DFT results

Q: What does DFT-LDA give for YPd₂Zn in Fm3̄m, no. 225?
A: The volume of the unit cell (Z = 4) is 266.7 Å³ and the volume per atom is 16.67 Å³.

Q: What does GFN1-xTB (tight binding) give for SnSi₅C₃Ge₃ in Cm, no. 8?
A: The cell volume (24 atoms) is 391.0 Å³ and the volume per atom is 16.29 Å³.

Q: What does r2SCAN+rVV10 give for K₂BaCdP₂ in Pmc2₁, no. 26?
A: The conventional cell volume is 339.0 Å³, the number of formula units Z is 2 and the volume per atom is 28.25 Å³.

Task: estimate the r2SCAN meta-GGA result for CrMnGaC in R3m, no. 160.
Answer: cell volume (hexagonal axes) 136.7 Å³, number of atoms in the cell 12 and volume per atom 11.39 Å³